First-principles data

Crystal & Space group & System & Method & Remark & Result \\
\hline
triclinic Cr1 F6 In1 Sb1 & P1, no. 1 & - & r2SCAN+U+rVV10 & - & gap slope with pressure -120 meV/GPa; calculated gap slope with log volume 2.49 eV; calculated least direct gap slope with log volume 3.82 eV; log moment slope with log volume 0.01; hydrostatic bulk modulus 20.8 GPa \\
monoclinic Al2 Mg1 Se2 Te2 & C2, no. 5 & mobile electrons & HSE06+SOC & - & Seebeck coefficient at 300 K (doping 1e+18 per cm³) -349 μV/K; Seebeck coefficient at 300 K (doping 1e+19 per cm³) -165 μV/K; Seebeck coefficient at 300 K (doping 1e+20 per cm³) -50 μV/K \\
Ga2SnSe4 & Cccm & electrons & HSE06+SOC & - & Seebeck coefficient at 300 K (doping 1e+18 per cm³) -513 μV/K; Seebeck coefficient at 300 K (doping 1e+19 per cm³) -319 μV/K; Seebeck coefficient at 300 K (doping 1e+20 per cm³) -149 μV/K; Seebeck coefficient at 300 K (doping 1e+21 per cm³) -57 μV/K \\
trigonal Al4 Be4 C5 & P-3m1, no. 164 & - & r2SCAN meta-GGA & - & density 2.79 g/cm³; energy above competing phases 48 meV/atom; cohesive energy 5.41 eV/atom \\
tetragonal Hf3 O8 Zr1 & I-42m, no. 121 & - & r2SCAN with HSE06 band edges & - & p type limit above valence band 1.88 eV \\
tetragonal Ir2 Pt1 Rh3 & P4/mmm, no. 123 & iridium-193 Mössbauer spectra & r2SCAN meta-GGA & - & isomer shift against Ir metal (Ir) 0.52 mm/s \\
rhombohedral K1 Sm1 Te2 & R-3m, no. 166 & - & DFT (PBEsol) & - & volume 36.1 Å³/atom \\
monoclinic As2 Cl3 P1 Sr6 & C2/m, no. 12 & - & r2SCAN+rVV10 & - & distance to the next valence band 0.00 eV \\
rhombohedral Co1 La2 Ni1 O6 & R-3, no. 148 & +1.2% shear strain between [11-20] and [1-100] & r2SCAN meta-GGA & - & largest spin moment on one atom 1.470 μB; energy relative to the unstrained cell 0.361 meV/atom; shear stress 0.852 GPa \\
Ti5Si4 & Pnma & - & PBEsol+DMFT at 600 K with a fixed double counting & - & magnetic ions' share of the states at the poorer edge of the gap by DMFT, taken as 0 if there is no gap or a wide band sets it 0.00 % \\
monoclinic Mg1 Se4 Sn2 & C2/m, no. 12 & - & r2SCAN+rVV10 & - & electrons per atom (filled shells, Sn 5s) 1.8; band centre from the valence band top (filled shells, Sn 5s) -5.89 eV; electrons per atom (filled shells, Sn 5p) 1.9; electrons per atom (filled shells, Se 4p) 4.6; band centre from the valence band top (filled shells, Se 4p) -3.02 eV \\
rhombohedral Ra1 S1 Sr1 Te1 & R3m, no. 160 & - & DFT (PBEsol) & - & volume 35.3 Å³/atom \\
triclinic C$_{18}$H$_{12}$MnN$_{2}$O$_{4}$ & P-1, no. 2 & - & HSE06 hybrid DFT & - & calculated least direct gap 2.62 eV \\
Sn4SiGe5 & R3m & - & PET-OMAD-S (machine-learned potential) & - & lowest optical phonon at the zone centre (negative if imaginary) 29.06 cm⁻¹ \\
zirconium trialuminide (001) (I4/mmm) on indium antimonide (100) (F-43m) & - & - & r2SCAN+rVV10 & this method failed a lab check: work of separation & work of separation 1.90 J/m² \\
C12H30CdI10N6O6 & P-1 & - & r2SCAN+rVV10 & - & energy above hull 126 meV/atom; cohesive energy 3.88 eV/atom; density 3.06 g/cm³; formation energy with spin-orbit coupling -0.427 eV/atom \\